DFT results

Task: estimate the r2SCAN+rVV10, harmonic result for CsNa2CuAg2Sb2 in C2/m.
Answer: first phonon band gap edge ratio from r2SCAN (upper/lower, 1 when there is no gap) 1.09, ZPVE (r²SCAN) 19.4 meV per atom and DFT (r2SCAN) vibrational entropy at T = 298 K 367.2 J/(mol K)

Task: estimate the r2SCAN, harmonic result for tetragonal Mg2HgZnSe4 in #121.
Answer: first phonon band gap edge ratio from r2SCAN (upper/lower, 1 when there is no gap) 1.06, ZPVE (r²SCAN) 29.5 meV per atom and DFT (r2SCAN) vibrational entropy at T = 298 K 301.6 J/(mol K)

Q: What does r2SCAN, harmonic give for tetragonal Nb2CuSi2 in #127 (element: Cu)?
A: The first phonon band gap edge ratio from r2SCAN (upper/lower, 1 when there is no gap) is 1.13, the ZPVE (r²SCAN) is 42.9 meV per atom, the DFT (r2SCAN) vibrational entropy at T = 298 K is 136.0 J/(mol K), the average vibrational frequency of Cu (r2SCAN) is 144 cm-1, the r²SCAN average force constant of copper is 84 N/m and the r2SCAN rms vibrational amplitude of Cu per Cartesian direction at 0 K is 0.0446 Å.

Task: estimate the r2SCAN, harmonic result for HfO2 in R-3.
Answer: first phonon band gap edge ratio from r2SCAN (upper/lower, 1 when there is no gap) 1, ZPVE (r²SCAN) 67.1 meV per atom and DFT (r2SCAN) vibrational entropy at T = 298 K 60.9 J/(mol K)
Experimentally, HfO2 (monoclinic, P21/c) has a standard entropy of 59.4 J/(mol K) (298 K).

Q: What does r2SCAN+rVV10, harmonic give for orthorhombic LiTlBa2Te3 in #64?
A: The first phonon band gap edge ratio from r2SCAN (upper/lower, 1 when there is no gap) is 1.27, the ZPVE (r²SCAN) is 19.0 meV per atom and the DFT (r2SCAN) vibrational entropy at T = 298 K is 342.3 J/(mol K).

Q: What does r2SCAN+rVV10, harmonic give for triclinic C21N in #2?
A: The first phonon band gap edge ratio from r2SCAN (upper/lower, 1 when there is no gap) is 1, the ZPVE (r²SCAN) is 172.8 meV per atom and the DFT (r2SCAN) vibrational entropy at T = 298 K is 128 J/(mol K).

Q: What does r2SCAN+rVV10, harmonic give for cubic Ga8Sb7N in #216?
A: The first phonon band gap edge ratio from r2SCAN (upper/lower, 1 when there is no gap) is 1.04, the ZPVE (r²SCAN) is 29.0 meV per atom and the DFT (r2SCAN) vibrational entropy at T = 298 K is 598 J/(mol K).

Task: estimate the r2SCAN, harmonic result for LiCoBeSi in F-43m.
Answer: first phonon band gap edge ratio from r2SCAN (upper/lower, 1 when there is no gap) 1.04, ZPVE (r²SCAN) 62.4 meV per atom, DFT (r2SCAN) vibrational entropy at T = 298 K 76.8 J/(mol K) and harmonic ρc_v(298 K) from r2SCAN 3.3 MJ/(m³·K)

Q: What does r2SCAN, harmonic give for hexagonal LaPt6B2 in #191?
A: The first phonon band gap edge ratio from r2SCAN (upper/lower, 1 when there is no gap) is 2.27, the ZPVE (r²SCAN) is 39.5 meV per atom and the DFT (r2SCAN) vibrational entropy at T = 298 K is 303.3 J/(mol K).

Task: estimate the r2SCAN, harmonic result for Mg31BeSe32 in P-43m (element: Be).
Answer: first phonon band gap edge ratio from r2SCAN (upper/lower, 1 when there is no gap) 1.48, ZPVE (r²SCAN) 36.2 meV per atom, DFT (r2SCAN) vibrational entropy at T = 298 K 2035 J/(mol K), average vibrational frequency of Be (r2SCAN) 393 cm-1, r²SCAN average force constant of beryllium 85 N/m and r2SCAN rms vibrational amplitude of Be per Cartesian direction at 0 K 0.0742 Å

Q: What does r2SCAN, harmonic give for cubic Fe7Ga4Al20 in #200?
A: The first phonon band gap edge ratio from r2SCAN (upper/lower, 1 when there is no gap) is 1, the ZPVE (r²SCAN) is 47.8 meV per atom and the DFT (r2SCAN) vibrational entropy at T = 298 K is 756 J/(mol K).

Q: What does r2SCAN, harmonic give for L12 titanium trialuminide (TiAl3)?
A: The first phonon band gap edge ratio from r2SCAN (upper/lower, 1 when there is no gap) is 1, the ZPVE (r²SCAN) is 48.4 meV per atom and the DFT (r2SCAN) vibrational entropy at T = 298 K is 87.6 J/(mol K).
Measurements on TiAl3 (γ, I4/mmm) find a standard entropy of 94.6 J/(mol K) (298 K).

Task: estimate the r2SCAN, harmonic result for tetragonal PtSe in #131.
Answer: first phonon band gap edge ratio from r2SCAN (upper/lower, 1 when there is no gap) 1.09, ZPVE (r²SCAN) 31.6 meV per atom and DFT (r2SCAN) vibrational entropy at T = 298 K 69.2 J/(mol K)

Task: estimate the r2SCAN+rVV10, harmonic result for rhombohedral HgCdTeSe in #160 (element: Hg).
Answer: first phonon band gap edge ratio from r2SCAN (upper/lower, 1 when there is no gap) 1.1, ZPVE (r²SCAN) 18.7 meV per atom, DFT (r2SCAN) vibrational entropy at T = 298 K 198.8 J/(mol K), average vibrational frequency of Hg (r2SCAN) 54 cm-1, r²SCAN average force constant of mercury 55 N/m and r2SCAN rms vibrational amplitude of Hg per Cartesian direction at 0 K 0.051 Å

Q: What does r2SCAN, harmonic give for monoclinic Sc8Ti10N21 in #12?
A: The first phonon band gap edge ratio from r2SCAN (upper/lower, 1 when there is no gap) is 1, the ZPVE (r²SCAN) is 73.0 meV per atom and the DFT (r2SCAN) vibrational entropy at T = 298 K is 612 J/(mol K).

Task: estimate the r2SCAN, harmonic result for orthorhombic RuIr2ZnGa2Ge2 in #34.
Answer: first phonon band gap edge ratio from r2SCAN (upper/lower, 1 when there is no gap) 1, ZPVE (r²SCAN) 31.1 meV per atom and DFT (r2SCAN) vibrational entropy at T = 298 K 271.2 J/(mol K)